Calculated properties

Task: estimate the r2SCAN+rVV10 result for MgInSbTe [Pca21].
Answer: unit cell volume (16 atoms) 546.7 Å³

Q: What does PET-OMat-S (machine-learned potential) give for MgCu2 [I4/mmm]?
A: The unit cell volume is 84.75 Å³, the number of atoms in the cell is 6 and the volume per atom is 14.12 Å³.

Q: What does r2SCAN+rVV10 give for Hf2Se3S3 [Pm]?
A: The conventional cell volume is 179.4 Å³ and the number of formula units Z is 1.

Task: estimate the PET-MAD-S 1.6 (machine-learned potential) result for Sb [I41/amd].
Answer: unit cell volume 115.2 Å³ and number of atoms in the cell 4

Q: What does vdW-DF-cx give for ZrVSiGe [Pmm2]?
A: The unit cell volume (4 atoms) is 64.96 Å³.

Q: What does r2SCAN give for HfTiGe4 [F222]?
A: The unit cell volume is 402.5 Å³ and the number of formula units Z is 4.

Task: estimate the r2SCAN result for BaPuF6 [Fm-3m].
Answer: unit cell volume 853.8 Å³ and number of formula units Z 4

Task: estimate the r2SCAN result for Zn2Si2AsP3 [C2].
Answer: unit cell volume (16 atoms) 312.2 Å³